Q: What does r2SCAN meta-GGA give for Zr₅Ru₆Ga (space group Immm)?
A: The interband ε2 (3 eV) is 24 and the interband ε2 (5 eV) is 16.